Pd₄Pt₄Au (I4/mmm) by DFT-r2SCAN => reflectance at a wavelength of 450 nm 66 %, reflectance at a wavelength of 550 nm 70 %, reflectance at a wavelength of 633 nm 74 %, reflectance at a wavelength of 650 nm 74 %
P replacing Si at the interface between Si(111) and SiO₂, abrupt interface structure, 0.65×10¹⁴ per cm² by DFT-r2SCAN (remark: includes band bending; an idealized interface; this method failed its lab check) => dopant-induced potential step at the SiO₂/Si interface (positive when SiO₂ bands rise relative to Si) -0.53 eV
In₂ZrSe₃ (P2₁/m) by HSEsol => calculated band-gap energy 0.33 eV
ScRhNiZn (F4̄3m) by DFT-r2SCAN => DOS within ~0.4 eV of E_F 0.454 states/eV per atom
3R-gallium monoselenide, +0.8% uniaxial strain along [11-20] by rVV10 => wavenumber of the lowest-lying optical phonon at the Brillouin zone centre (negative if imaginary) 54.45 cm⁻¹
BaCu2SnSe4 (I222) by r2SCAN+rVV10 => energy above the ground-state hull 46 meV atom⁻¹, cohesive energy per atom 3.92 eV per atom, D_calc 5.44 g/cm3, formation energy E_f calculated with spin–orbit coupling (SOC) -0.826 eV per atom [experiment: BaCu2SnSe4 (orthorhombic, Ama2): density = 5.555 g/cm³ (calculated from X-ray cell)]
Bi₁₂SiO₂₀(110) [I23] covered by Co₂Si(001) [Pnma] by r2SCAN+rVV10 => minimum distance across the interface d_min 1.69 Å, interface dipole (ID) 0.62 eV
Sr₆YCr(BO₃)₆ (R3̄) by r2SCAN+U shifted to the HSE06 gap => E_onset (direct absorption, α = 1/μm) 5.89 eV, calculated blueshift of the absorption onset from the bandgap 0.52 eV, E_onset (direct absorption, α = 10/μm) 5.98 eV, absorption coefficient at 589 nm from direct transitions 0.00 per μm, ideal PCE at 0.5 μm absorber thickness (direct transitions only) 0.0 %